CuCaF4 (space group Pnc2) by r2SCAN+U => Cu atomic magnetic moment μ(Cu) 0.81 Bohr magnetons
GaPdZnO4(11-1) surface (space group C2/m), Zn termination above 2 O and, on the other side, PdGaO4 termination above Zn by DFT (r2SCAN) => mean surface excess energy per unit area 0.90 J/m², average of the principal surface stresses (mean of both faces, tension positive) 1.6 N/m
orthorhombic lanthanum yttrium oxide (space group Pnma), V(O), Wyckoff 8d, x = 0.19, y = 0.57, z = 0.69 by hybrid DFT (HSE06) (remark: further charges may be stable) => (2+/1+) double donor level above the valence band 3.31 eV, (2+/1+) double donor level below the conduction band 3.02 eV, (1+/0) donor level above the valence band 4.28 eV, (1+/0) donor level below the conduction band 2.05 eV, (0/1-) acceptor level above the valence band 5.36 eV, (0/1-) acceptor level below the conduction band 0.97 eV
Sn3AgCu4La2 (space group P-4m2) by DFT (r2SCAN) => silver 4d occupation number per atom 9.8, barycentre of the filled part of the Ag 4d band referenced to the Fermi energy -5.17 eV, tin 5s occupation number per atom 1.4, barycentre of the filled part of the Sn 5s band referenced to the Fermi energy -7.72 eV, tin 5p occupation number per atom 3.2, barycentre of the filled part of the Sn 5p band referenced to the Fermi energy -2.66 eV
BiAu2Ca3 (space group P-3m1) by DFT (r2SCAN) => DOS at the Fermi level (SOC included) 0.33 per eV per atom
Zr6C3O2 (space group C2/m) by DFT (r2SCAN) => rigidity modulus 117 GPa, Young's modulus E 291 GPa, Poisson ratio 0.25, ρ 6.74 g/cm^3, bulk modulus under hydrostatic loading 192 GPa, elastic anisotropy (universal index) 0.02
UB2C (space group R-3m) by DFT (r2SCAN) => ħω_p (intraband, unscreened) 1.83 eV, minimum unscreened ħω_p over polarizations 1.76 eV, lowest bulk plasmon energy 18.37 eV, opaque-surface solar absorptance α_sol 50 %, daylight transmittance of a 10 nm film 31 %, width of the hyperbolic region 0.00 eV
Zn3Rh4Ge (space group I4/mmm) by DFT (r2SCAN) => ħω_p (intraband, unscreened) 5.82 eV, minimum unscreened ħω_p over polarizations 5.74 eV, lowest bulk plasmon energy 19.12 eV, opaque-surface solar absorptance α_sol 43 %, daylight transmittance of a 10 nm film 24 %, width of the hyperbolic region 0.00 eV
CuCdAsO5H (space group Pnma) by r2SCAN+U => Curie–Weiss temperature -2.0 K
Au8Rh (space group I4/mmm) by DFT (PBEsol) => ΔEf 0.05 eV per atom
IrY4Ge8 (space group Pmm2) by DFT (r2SCAN) => avg. Bader vol. (Y) 15.7 Å³, avg. Bader vol. (Ir) 22.8 Å³, avg. Bader vol. (Ge) 23.2 Å³
CdPSe2S (space group C2/m), 2D form, number of layers: 1 by PET-OMat-S+D3(BJ) (machine-learned potential) => cleavage energy Ecl 0.29 J/m²
Ti5La4Te3O24 (space group P1) by DFT (r2SCAN) => energy above the ground-state hull 7 meV/atom, cohesive energy (E_coh) 6.01 eV per atom, ρ 5.39 g/cm^3, formation energy with SOC -2.834 eV per atom
Y2Sc2BiP (space group I4mm) by DFT (r2SCAN) => yttrium 4d density of states at the Fermi energy per eV per yttrium atom 0.73, scandium 3d density of states at the Fermi energy per eV per scandium atom 0.80, bismuth 6s density of states at the Fermi energy per eV per bismuth atom 0.005, bismuth 6p density of states at the Fermi energy per eV per bismuth atom 0.042, phosphorus 3p density of states at the Fermi energy per eV per phosphorus atom 0.071
Ba2SiS8O28 (space group P21/c) by DFT (r2SCAN) => rigidity modulus 9.8 GPa, Young's modulus E 25.1 GPa, Poisson ratio 0.28, ρ 2.70 g/cm^3, bulk modulus under hydrostatic loading 18.6 GPa, elastic anisotropy (universal index) 0.29
Zn6Mg6Ca (space group P6/mmm) by DFT (r2SCAN) => single-crystal elastic constant C11 105 GPa, single-crystal elastic constant C12 37.9 GPa, single-crystal elastic constant C13 23.5 GPa, single-crystal elastic constant C33 115 GPa, single-crystal elastic constant C44 32.5 GPa
Sn3In2F8 (space group C2/c) by r2SCAN+rVV10 and r2SCAN => wavenumber of the most intense infrared band 158 cm-1, intensity of the strongest IR band 818 km/mol, total IR intensity 4251 km/mol, highest polar LO phonon frequency 479 cm-1
Ti2ON2 (space group P1) by r2SCAN shifted to the HSE06 gap => computed absorption threshold measured from the band-gap energy 0.47 eV, direct absorption onset at α = 10 μm⁻¹ 2.96 eV, direct-transition absorption coefficient α(589 nm) 0.084 per μm, photovoltaic efficiency limit of a 0.5 μm film from direct optical transitions 12.1 %
NiCo5Ru2 (space group I4/mmm) by hybrid DFT (HSE06) (remark: doubtful: the cell isn't fully relaxed) => computed band-gap energy 0.00 eV
Os2Si3 (space group P-4c2), (112) surface by r2SCAN+rVV10 (remark: a learned potential puts a cut that couldn't be used 0.25 J/m² lower; the crystal distorts in a learned potential) => surface electron affinity at the semilocal level 4.47 eV, surface semi-local DFT ionization potential (IP) 5.30 eV
BiZrHfP (space group P63mc) by DFT (r2SCAN) => incompressibility 116 GPa
lucabindiite (KAs4O6Cl) by r2SCAN+rVV10 => electric field gradient (EFG) Vzz at chlorine nuclei 0.54 ×10²¹ V/m², quadrupole asymmetry parameter for chlorine 0.00, modulus of the chlorine nuclear quadrupole coupling e²Qq/h 1.07 MHz, max. NQR freq. (Cl) 0.536 MHz
FeW3 (space group Cmmm) by r2SCAN+SOC => orbital moment of Fe for a-axis magnetisation 0.126 Bohr magnetons, mL(Fe) with spins along the c direction 0.084 Bohr magnetons
TlZnNd (space group P63/mmc) by DFT (r2SCAN) => closest Zn–Tl contact distance 2.71 Å, closest Nd–Zn contact distance 3.33 Å
SnCdSe2 (space group P4/mmm) by DFT (r2SCAN) => lowest ω_opt(Γ) (< 0 if imaginary) 38.30 cm-1
TiCu2MgTe4 (space group I-4) by DFT (r2SCAN) (remark: doubtful) => effective mass of electrons 0.81 mₑ
Co2Cu5Al (space group R-3m) by EAM (force field) => elastic stiffness constant C44 25.64 GPa, ν_VRH 0.338, longitudinal wave velocity of the polycrystalline aggregate 4.331 km/s, polycrystalline transverse sound velocity 2.142 km/s, Debye temperature from elastic constants 311.2 K
zincblende Si0.5Ge0.5 (space group F-43m), +3.6% (111) biaxial strain by DFT (PBEsol) => ΔE vs. the undeformed cell 30.76 meV/atom, average in-plane normal stress (+ tensile, − compressive) 5.981 GPa
Sc3YP4 (space group Pm-3m) by DFT (r2SCAN) => cell volume per atom 20.0 Å³ per atom
Zr8Pd (space group I4/mmm), on the lattice of Ta8Pd by DFT (r2SCAN) => lowest ω_opt(Γ) (< 0 if imaginary) 13.83 cm-1
BiNaCs2 (space group P63/mmc), temperature: 300 K by r2SCAN+rVV10 => cubic anharmonicity of the forces at classical thermal amplitudes as a percentage of the harmonic term 25, Γ_4ph as a percentage of Γ_total for heat-carrying phonons 18, percentage contribution of tunneling to thermal conductivity 7
Al7Ir4La3 (space group C2/m) by DFT (r2SCAN) => imaginary dielectric function ε2 (interband only) at 0.5 eV 69, imaginary dielectric function ε2 (interband only) at 0.75 eV 60, imaginary dielectric function ε2 (interband only) at 1 eV 45, imaginary dielectric function ε2 (interband only) at 1.25 eV 35, imaginary dielectric function ε2 (interband only) at 1.5 eV 29, imaginary dielectric function ε2 (interband only) at 2 eV 22